First-principles data

formula & space group & case & functional & remark & result \\
\hline
RbLiWO4 & I-4 & -1.2% uniaxial strain along [001] & DFT-r2SCAN & without LO-TO splitting & top optical phonon 962 cm-1 \\
TlFeVSe3 & P2_1/m & - & DFT-r2SCAN & - & sizes of spin moments (with spin-orbit coupling, Fe) 3.17 μB; sizes of spin moments (with spin-orbit coupling, V) 1.93 μB \\
Fr2EuF4 & I4/mmm & - & DFT-r2SCAN & - & site moments (Eu) 6.68 μB \\
a-SiO2-GeO2 (molar ratio 55:45) & - & - & r2SCAN+rVV10 & a learned potential made the glass; the cells have voids & harmonic heat capacity (500 K) 0.758 J/(g K); harmonic heat capacity (600 K) 0.802 J/(g K) \\
Cu2CdSnSe2S2 & C2 & - & HSE06 + SOC & - & undoped carriers of each sign (600 K) 5.4e+15 per cm³; undoped carriers of each sign (900 K) 1.8e+17 per cm³ \\
CoSiTe & Pbca & - & r2SCAN+rVV10 & - & energy of formation -0.18 eV/atom \\
Cd2Mg5Se7 & R3m & - & AM05 & - & calculated band gap 1.64 eV \\
SrRuGa2 & R-3m & - & DFT-r2SCAN & - & resistivity times mean free path along worst axis 140 ×10⁻¹⁶ Ω m² \\